Calculations on C<sub>12</sub>H<sub>8</sub>FN<sub>3</sub> (P-1) with r²SCAN+rVV10 yield a shear modulus G of 6.6 GPa, a Young modulus of 17.0 GPa, a Poisson coefficient of 0.29, a ρ of 1.57 g/cm3, a bulk modulus under hydrostatic loading of 12.8 GPa and a universal anisotropy index A^U of 3.2.
Calculations on NpSe<sub>2</sub>Br<sub>2</sub> (C2/m) with r²SCAN+rVV10 yield a maximum integrated spin magnetization within an atomic sphere of 3.19 μ_B.
Calculations on CsAgBrF (P6<sub>3</sub>mc) with r²SCAN+rVV10 yield an electric field gradient (EFG) V<sub>zz</sub> at bromine nuclei of -15.9 ×10²¹ V/m², an electric field gradient asymmetry η at the bromine nucleus of 0.00, an unsigned quadrupole coupling constant (QCC) of Br of 119 MHz, a highest NQR transition frequency for Br of 59.3 MHz, an electric field gradient (EFG) V<sub>zz</sub> at fluorine nuclei of 5.52 ×10²¹ V/m² and an electric field gradient asymmetry η at the fluorine nucleus of 0.00.
With r²SCAN+rVV10, we obtain for Cs<sub>2</sub>AgCl<sub>5</sub> (I4mm) a per-atom electron population of the occupied Cs(5p) states of 6.0, a normalized first moment of the occupied Cs 5p projected density of states about the VBM of -6.55 eV, a per-atom electron population of the occupied Ag(4d) states of 9.3, a normalized first moment of the occupied Ag 4d projected density of states about the VBM of -4.27 eV, a per-atom electron population of the occupied Cl(3p) states of 5.5 and a normalized first moment of the occupied Cl 3p projected density of states about the VBM of -1.83 eV.
With HSE, we obtain for La<sub>2</sub>ZnO<sub>4</sub> (Cmce) a magnetization M of 0.00 μB per atom.
With r²SCAN, we obtain for ZrTaNb<sub>6</sub> (Amm2) an average volume per atom of 18.6 A^3/atom.
Calculations on Ba<sub>2</sub>Pt<sub>3</sub>Sn<sub>4</sub>Ge (P-4m2) with r²SCAN yield a Bader partial charge averaged over Ba sites of 1.29 e, a Bader partial charge averaged over Pt sites of -1.28 e, a Bader partial charge averaged over Sn sites of 0.42 e and a Bader partial charge averaged over Ge sites of -0.41 e.
Calculations on Rb<sub>2</sub>TlGaO<sub>4</sub> (I-4) with HSE yield a calculated electronic band gap of 2.79 eV.
With r²SCAN+rVV10, we obtain for GdCu16Cd7InSn7Te24S8 (Cm) a ρ of 5.89 g/cm3, a formation energy ΔE<sub>cp</sub> relative to the most competing phases of 64 meV per atom and a cohesive energy E<sub>c</sub> of 3.32 eV/atom.
Calculations on C12H10Cl2HgN2 (P-1) with r²SCAN+rVV10 shifted to the HSE06 gap yield a refractive index n (λ → ∞) of 1.96, a high-frequency relative permittivity of 3.86, a RI at 589 nm of 2.10, a Δn (long-wavelength limit) of 0.578, a 589 nm birefringence of 0.793 and a direct absorption onset at α = 1 μm⁻¹ of 2.95 eV.
Calculations on Ba4Rh3O10 (P21/c) with HSE yield a magnitude of the largest Rh magnetic moment within atomic spheres of 0.57 μ_B and a magnitude of the largest O magnetic moment within atomic spheres of 0.15 μ_B.
With N12-SX, we obtain for Ba<sub>2</sub>NiB<sub>2</sub>O<sub>6</sub> (C2/m) a calculated electronic band gap of 4.61 eV.
With MACE-MPA-0 (machine-learned potential), we obtain for MoCoNiSi<sub>6</sub> (Imm2) a heat of formation of -0.27 eV/atom.
Calculations on Li<sub>2</sub>TlICl<sub>2</sub> (I-42m) with MACE-MPA-0 (machine-learned potential) yield a heat of formation of -1.47 eV/atom.
With PBEsol+DMFT at 600 K with a fixed double counting, we obtain for LiLa<sub>3</sub>Rh<sub>8</sub> (R3m) a magnetic-ion character at the poorer band edge in DMFT, set to 0 if gapless or if a wide band determines the gap of 0.00 %.
With r²SCAN+U, we obtain for Ra2UO4 (Pbam) an electric field gradient (EFG) V<sub>zz</sub> at radium nuclei of -32.5 ×10²¹ V/m² and an electric field gradient asymmetry η at the radium nucleus of 0.26.
Calculations on the (110) VSnS<sub>4</sub> surface (Imma) (7.4 Å film) with DFT-LDA (remark: doubtful) yield a magnetization M of 0.11 μB per atom.
Calculations on barium scandium gallium selenide (Ba2ScGaSe5) (No. 36) with r²SCAN+rVV10 yield an electron effective mass for density of states calculations of 0.35 m0, a 300 K effective density of conduction-band states N<sub>C</sub> of 5.3e+18 per cm³, an energy offset of the second conduction band from the first of 0.21 eV, a hole effective mass m<sub>p</sub>* of 1.2 m0, a m<sub>h</sub>* (DOS) of 1.5 m0 and an effective density of states at the valence band edge at 300 K of 4.7e+19 per cm³.
With HSE06 + SOC, we obtain for hole carriers in LaY<sub>2</sub>TaO<sub>7</sub> (Cmcm) a Seebeck coefficient at 900 K and a carrier concentration of 1e+18 cm⁻³ of 738 μV/K, a Seebeck coefficient at 900 K and a carrier concentration of 1e+19 cm⁻³ of 540 μV/K, a Seebeck coefficient at 900 K and a carrier concentration of 1e+20 cm⁻³ of 343 μV/K and a Seebeck coefficient at 900 K and a carrier concentration of 1e+21 cm⁻³ of 164 μV/K.
With r²SCAN, we obtain for Cu<sub>6</sub>ZnIn (P-6m2) a color coordinate L* of 90, an a* value of 3, a b* value of 21 and a CIELAB chroma of 21.
Calculations on Be in place of Ga at the interface of Pd(001) on GaN(0001) (0.71×10¹⁴ per cm²) with r²SCAN (remark: the reference site may not be converged; an idealized interface; this method failed its lab check on Si and Ge) yield an impurity segregation energy (interface minus bulk GaN) of -0.45 eV.
Calculations on La<sub>2</sub>NICl<sub>2</sub> (C2/m) with r²SCAN+rVV10 yield a per-atom electron population of the occupied I(5p) states of 5.3, a normalized first moment of the occupied I 5p projected density of states about the VBM of -1.43 eV, a per-atom electron population of the occupied Cl(3p) states of 5.3 and a normalized first moment of the occupied Cl 3p projected density of states about the VBM of -3.46 eV.
With r²SCAN+rVV10, we obtain for Ba<sub>5</sub>Al<sub>2</sub>As<sub>6</sub> (Pbam) a m<sub>e</sub>*[001] of 0.26 m0, an electron effective mass along the b axis of 0.38 m0 and an electron effective mass m<sub>e</sub>* along the a direction of 1.3 m0.
Calculations on the As<sub>Te</sub> defect in ZnBeTe<sub>2</sub> (I-42d) with the study of a defect (r²SCAN, against HSE06's band edges) yield a defect formation energy (DFE) with E<sub>F</sub> at the center of the band gap, under defect-favoring growth conditions of -0.15 eV.
With r²SCAN, we obtain for La<sub>3</sub>NS<sub>3</sub> (Pnma) (at 600 K) a median mean free path of heat-carrying phonons of 6.6 nm, a median speed of heat-carrying phonons of 1.9 km/s and a median τ of heat-carrying phonons of 3.6 ps.
With r²SCAN with HSE06 band edges, we obtain for the V<sub>Zn</sub> defect in Ag<sub>2</sub>ZnGeSe<sub>4</sub> (I-4) (remark: further charges may be stable) an E<sub>ZPL</sub> (electron capture, initial charge 0) of 0.94 eV, a relaxation energy E<sub>rel</sub> (electron capture, initial charge 0) of 1.58 eV, a ⟨ħω⟩ (e⁻ capture, initial q = 0) of 12 meV, a lower bound on the Huang–Rhys factor S for electron capture in charge state 0 of 136.5 and a classical nonradiative multiphonon (NMP) barrier for electron capture in charge state 0 of 0.06 eV.
Calculations on CaTm<sub>2</sub>S<sub>4</sub> (Pnma) with r²SCAN yield a wavenumber of the highest-lying longitudinal polar phonon of 343 cm⁻¹.
With r²SCAN, we obtain for Sr<sub>2</sub>SiO<sub>3</sub>Cl<sub>2</sub> (I4/m) a C11 of 126 GPa, a C12 of 47.5 GPa, a C13 of 31.9 GPa, a C33 of 96.8 GPa, a C44 of 17.6 GPa and a C66 of 23.7 GPa.
With r²SCAN+U, we obtain for Co2O(PO4) (C2/c) a logarithmic derivative of the magnetic moment with respect to volume of 0.15 and a bulk modulus under hydrostatic loading of 155 GPa.
With r²SCAN, we obtain for ScAg<sub>4</sub> (I4/mmm) an electronic density of states at the Fermi level N(E<sub>F</sub>) of 0.30 per eV per atom.
Calculations on ZnGe(PO<sub>4</sub>)<sub>2</sub> (C2/m) with r²SCAN yield a ν of the strongest IR band of 918 cm⁻¹, an integrated molar absorption coefficient of the strongest IR band of 2425 km/mol, a ΣI_IR of 9282 km/mol and a wavenumber of the highest-lying longitudinal polar phonon of 1248 cm⁻¹.
With r²SCAN with HSE06 band edges, we obtain for the N<sub>In</sub> defect in InGa<sub>7</sub>N<sub>8</sub> (Cm) (in equilibrium with the phases into which the crystal would decompose) a defect formation energy E^f for a mid-gap Fermi level of 6.06 eV.